Simulation summary

At the r2SCAN level, Co2TaB2 [P3_1, trigonal] shows a formation energy of -0.44 eV/atom. At the PBE level, Fe3Na4As4 [P-42m, tetragonal] shows a formation energy of -0.29 eV/atom. At the r2SCAN level, Ta3ScO6 [P6_322, hexagonal] shows a formation energy of -2.92 eV/atom. According to r2SCAN+rVV10, Cu3I2Cl [P21/c] has a formation energy of -0.28 eV/atom. At the r2SCAN level, InPd4LiGe [P4/mmm, tetragonal] shows a formation energy of -0.56 eV/atom. At the r2SCAN+rVV10 level, Cr6InTl3Rb2O24 [P-3, trigonal] shows a formation energy of -1.73 eV/atom. According to r2SCAN+U, fluorite-type MgF2 has a formation energy of -3.69 eV/atom. Measurements on MgF2 (P42/mnm) find a formation enthalpy of -263.8 kcal/mol, or -3.813 eV/atom (298 K). At the r2SCAN level, AuLi2 [Fm-3m, cubic] shows a formation energy of -0.30 eV/atom.